Computed values

We ran DFT-r2SCAN on Ba2GaSnAs (space group P21/m) and found that its unit-cell volume (10 atoms) is 361.0 Å³ and its volume per atom is 36.10 Å³.

When GeSe₂ (space group #122) is calculated with DFT-PBE, the unit-cell volume (Z = 4) is 355.5 Å³ and the volume per atom is 29.63 Å³.

We ran revTPSS on LaAl₃SiC₄ (space group #12) and found that its unit-cell volume (36 atoms) is 444.6 Å³ and its volume per atom is 12.35 Å³.

We ran DFT-PBE on CoFePdNi₅ (space group #123) and found that its unit-cell volume (Z = 1) is 93.26 Å³ and its volume per atom is 11.66 Å³.

We ran SevenNet-l3i5 (machine-learned potential) on ordered Sn₀.₅Ge₀.₅C₇ (space group #115) and found that its unit-cell volume is 121.6 Å³ and its number of atoms in the cell is 16.

We ran PET-OMat-S (machine-learned potential) on Ga₃B₄P₇ (space group #160) and found that its unit-cell volume (hexagonal axes) is 644.9 Å³, its number of atoms in the cell is 42 and its volume per atom is 15.35 Å³.

We ran r2SCAN+rVV10 on ThGeTe (space group I4/mmm) and found that its unit-cell volume (12 atoms) is 325.0 Å³.

When rhombohedral MoS₂ is calculated with r2SCAN+rVV10, the unit-cell volume (hexagonal axes, 9 atoms) is 162.2 Å³ and the volume per atom is 18.02 Å³.

When NbW₂ReS₈ (space group #25) is calculated with rev-vdW-DF2, the unit-cell volume (Z = 1) is 214.5 Å³ and the volume per atom is 17.87 Å³.

We ran r2SCAN+rVV10 on Tl2InTe2Se2 (space group P-4m2) and found that its unit-cell volume (Z = 1) is 218.3 Å³.

When α-FeSO4 (space group Cmcm) is calculated with PBE+U, the unit-cell volume (Z = 4) is 282.1 Å³ and the volume per atom is 11.75 Å³.

We ran DFT-PBEsol on Mo2InC (space group R3m) and found that its unit-cell volume (hexagonal axes, 12 atoms) is 171.4 Å³.